First-principles data

SevenNet-l3i5 (machine-learned potential) gives Na2CuAs in Cmcm ([001] axis strained uniaxially by +2%) a lowest zone-centre optic mode frequency (negative when imaginary) of 85.69 cm^-1.
MACE-MPA-0+D3(BJ) (machine-learned potential) predicts that Mg4Zn3O7 in R-3m has a lowest zone-centre optic mode frequency (negative when imaginary) of 69.85 cm^-1.
HISS predicts that Ti2VMo2 in R-3m has a lowest zone-centre optic mode frequency (negative when imaginary) of 180.0 cm^-1.
r²SCAN gives ordered MgBiS2Br0.5Cl0.5 in Cm a lowest zone-centre optic mode frequency (negative when imaginary) of 37.95 cm^-1, a mean clamped-ion dielectric constant of 6.175 and a direction-averaged n(0) of 2.485.
PBEsol gives YCo3B2 in P6/mmm a lowest zone-centre optic mode frequency (negative when imaginary) of 165.5 cm^-1.
PBEsol gives barium zincate (BaZnO2) in P3_121 a lowest zone-centre optic mode frequency (negative when imaginary) of 69.27 cm^-1, an isotropic average of the lattice thermal conductivity tensor at 300 K of 2.482 W/m-K, a phonon thermal conductivity perpendicular to the c-axis at 300 K of 2.374 W/m-K, a lattice thermal conductivity κ_L along c at 300 K of 2.697 W/m-K and an average lattice thermal conductivity of the isotopically pure crystal at 300 K of 2.489 W/m-K.
EAM (force field) predicts that FePd2Cu in P4/mmm ([001] axis strained uniaxially by +1.5%) has a lowest zone-centre optic mode frequency (negative when imaginary) of 97.62 cm^-1.
vdW-DF2 gives ordered FrCl0.25Br0.75 in Pm-3m a lowest zone-centre optic mode frequency (negative when imaginary) of 18.13 cm^-1.
r²SCAN predicts that Y3InN in Pm-3m has a lowest zone-centre optic mode frequency (negative when imaginary) of 113.5 cm^-1, a λ_e-ph of 0.212 and a mean free path of electrons at 300 K of 9.754 nm.
PBEsol gives SrNi2Si2 in I4/mmm (-2.4% biaxial strain parallel to (001)) a lowest zone-centre optic mode frequency (negative when imaginary) of 143.0 cm^-1.
LDA gives magnesium sesquicarbide (Mg2C3) in C2/m ((100)-plane biaxial strain: +3%, cell clamped out of plane) a lowest zone-centre optic mode frequency (negative when imaginary) of 213.2 cm^-1.
PBEsol predicts that T′-La2CuO4 in I4/mmm (-2.25% biaxial strain in the (100) plane) has a lowest zone-centre optic mode frequency (negative when imaginary) of 124.8 cm^-1.
LDA gives rhombohedral graphite (carbon) ([11-20] axis strained uniaxially by +1%) a lowest zone-centre optic mode frequency (negative when imaginary) of 881.6 cm^-1.
PBEsol predicts that LiGaC in P6_3/mmc has a lowest zone-centre optic mode frequency (negative when imaginary) of 57.97 cm^-1, a mean clamped-ion dielectric constant of 11.26 and a direction-averaged n(0) of 3.356.
r²SCAN predicts that ordered Ge0.5Si0.5O2 in Cmmm (shear strain of +4.5% between the [001] and [100] directions) has a lowest zone-centre optic mode frequency (negative when imaginary) of 193.4 cm^-1, an isotropic average of the lattice thermal conductivity tensor at 300 K of 52.26 W/m-K and an average lattice thermal conductivity of the isotopically pure crystal at 300 K of 54.83 W/m-K.
PBEsol predicts that La3SnO in Pm-3m (+0.8% biaxial strain parallel to (001)) has a lowest zone-centre optic mode frequency (negative when imaginary) of 93.68 cm^-1.
r²SCAN gives TaW7 in P4/mmm a lowest zone-centre optic mode frequency (negative when imaginary) of 130.5 cm^-1.
vdW-DF-C09 predicts that CaLaRuCu in Amm2 has a lowest zone-centre optic mode frequency (negative when imaginary) of 87.85 cm^-1.
LDA predicts that L12 TiNi3 has a lowest zone-centre optic mode frequency (negative when imaginary) of 209.6 cm^-1.
PET-MAD-S 1.6 (machine-learned potential) gives NaRhSSe in R3m a lowest zone-centre optic mode frequency (negative when imaginary) of 105.3 cm^-1, an isotropic average of the lattice thermal conductivity tensor at 300 K of 6.707 W/m-K, a phonon thermal conductivity perpendicular to the c-axis at 300 K of 9.017 W/m-K, a lattice thermal conductivity κ_L along c at 300 K of 2.087 W/m-K and an average lattice thermal conductivity of the isotopically pure crystal at 300 K of 6.775 W/m-K.
MACE-MPA-0 (machine-learned potential) predicts that BaZrGeO5 in C2/c has a lowest zone-centre optic mode frequency (negative when imaginary) of 51.46 cm^-1.
HSE06 gives AuCd-type MoPt ([001] axis strained uniaxially by +0.5%) a lowest zone-centre optic mode frequency (negative when imaginary) of 98.54 cm^-1.
PBEsol gives LaYO3 in P3m1 (-1.5% biaxial strain in the (0001) plane) a lowest zone-centre optic mode frequency (negative when imaginary) of 119.3 cm^-1, an isotropic average of the lattice thermal conductivity tensor at 300 K of 5.230 W/m-K, a phonon thermal conductivity perpendicular to the c-axis at 300 K of 5.227 W/m-K, a lattice thermal conductivity κ_L along c at 300 K of 5.236 W/m-K and an average lattice thermal conductivity of the isotopically pure crystal at 300 K of 5.231 W/m-K.
r²SCAN predicts that VCo3Al2 in P4/mmm has a lowest zone-centre optic mode frequency (negative when imaginary) of 153.1 cm^-1.